Sr₃CaS₄ (space group Cmmm) by DFT-PBEsol -> cell volume V (16 atoms) 408.3 Å³
Cd2Zn3Te5 (space group I-4m2) by PET-OMat-S (machine-learned potential) -> cell volume V 642.8 Å³, number of atoms in the cell 20
MgCuSn₂H₆ (space group Amm2) by DFT-PBE -> cell volume V 284.1 Å³, number of formula units Z 2
Cs₄Cd₆S₉ (space group P1) by DFT-r2SCAN -> cell volume V (19 atoms) 569.6 Å³
Sr₅Nb₄O₁₅ (space group P-3m1) by DFT-PBEsol -> cell volume V (Z = 1) 315.2 Å³
CeFeF6 (space group Fm-3m) by r2SCAN+U -> cell volume V (32 atoms) 610.9 Å³, volume per atom 19.09 Å³
BaSrMgH6 (space group P3m1) by DFT-HSE06 -> cell volume V 117.6 Å³, number of formula units Z 1, volume per atom 13.07 Å³
Li₅Fe₄O₉ (space group C2/m) by r2SCAN+U -> cell volume V (36 atoms) 315.4 Å³
Ag₂LiRhH₆ (space group Fm-3m) by PET-OMAD-S (machine-learned potential) -> cell volume V (Z = 4) 330.2 Å³
MnSe (space group P6₃/mmc) by PET-OMat-S (machine-learned potential) -> cell volume V (Z = 2) 76.49 Å³
hcp Zr by EAM (force field) -> cell volume V (2 atoms) 46.81 Å³
Ni₃Sn₂Sb₂ (space group C2/m) by MACE-MPA-0 (machine-learned potential) -> cell volume V (14 atoms) 259.2 Å³, volume per atom 18.51 Å³
RbAu (space group Fm-3m) by PET-OMAD-S (machine-learned potential) -> cell volume V 321.9 Å³, number of formula units Z 4
LaTeI (space group P2₁/c) by r2SCAN+D4 -> cell volume V 475.9 Å³, number of formula units Z 4
Nb2Fe3Co (space group P63/mmc) by DFT-r2SCAN -> cell volume V 162.8 Å³, number of formula units Z 2
BaB₂C₂ (space group P4/mbm) by DFT-r2SCAN -> cell volume V 133.0 Å³, number of formula units Z 2
Pd₂SnSb (space group P-6m2) by DFT-PBEsol -> cell volume V (Z = 1) 79.52 Å³
W₃SeS₄Te (space group Cm) by PET-OMat-S+D3(BJ) (machine-learned potential) -> cell volume V 347.1 Å³, number of formula units Z 2, volume per atom 19.28 Å³
CuCd₂GaSe₄ (space group Fmm2) by DFT-r2SCAN -> cell volume V (Z = 4) 807.7 Å³
Zr2V2O (space group Fd-3m) by DFT-PBEsol -> cell volume V 1741 Å³, number of formula units Z 24
Rb (space group Im-3m) by r2SCAN+SOC -> cell volume V 189.1 Å³, number of atoms in the cell 2
CaZnSn (space group C2/m) by DFT-HSE06 -> cell volume V (Z = 4) 293.3 Å³
SiS₂ (space group P2₁/c) by r2SCAN+rVV10 -> cell volume V (12 atoms) 274.6 Å³
GaAlNAs (space group P3m1) by DFT-PBEsol -> cell volume V 64.23 Å³, number of formula units Z 1, volume per atom 16.06 Å³